Simulation summary

At the r²SCAN level, Cs2HgSn3Se8 in P212121, orthorhombic shows a cell volume (Z = 4) of 1982 Å³.
According to PBEsol, α-V2O5 in Pmmn has a cell volume of 177.9 Å³ and a number of formula units Z of 2.
According to optB86b-vdW, Cs2CdGe3Se8 in P212121 has a cell volume (56 atoms) of 1729 Å³.
According to r²SCAN, In2SbAl2As5 in R3m, rhombohedral has a cell volume (hexagonal axes) of 818.2 Å³ and a number of formula units Z of 3.
According to r²SCAN, CaCoRh4P2 in Immm, orthorhombic has a cell volume (Z = 2) of 234.1 Å³.
According to LDA, Ta2ReS2Se4 in P3m1, trigonal has a cell volume (Z = 1) of 181.9 Å³.
According to LDA, cubic fluorite SnO2 has a cell volume of 128.7 Å³ and a number of atoms in the cell of 12.
According to r²SCAN, TmAu2Ge2 in I4/mmm, tetragonal has a cell volume of 194.3 Å³, a number of atoms in the cell of 10 and a volume per atom of 19.43 Å³.
At the r²SCAN level, Nb5Si3 in I4/mcm, tetragonal shows a cell volume of 511.4 Å³ and a number of formula units Z of 4.
According to r²SCAN, Sc5PAs4 in Immm, orthorhombic has a cell volume of 404.9 Å³ and a number of formula units Z of 2.
According to r²SCAN, TaWMoC3 in R3, rhombohedral has a cell volume (hexagonal axes) of 193.1 Å³, a number of atoms in the cell of 18 and a volume per atom of 10.73 Å³.
According to r²SCAN, half-Heusler FeTiTe has a cell volume of 199.6 Å³ and a number of atoms in the cell of 12.